{"formula": "La2Ni3RuGa4", "sg": "P-4m2", "xc": "DFT-r2SCAN", "interband part of Im ε(ω) at a photon energy of 3 eV": 12, "interband part of Im ε(ω) at a photon energy of 5 eV": 6.6}